CuAu-ordered AgInSe2 by DFT (PBEsol) → lowest zone-center optical phonon frequency (negative if imaginary) 33.20 cm^-1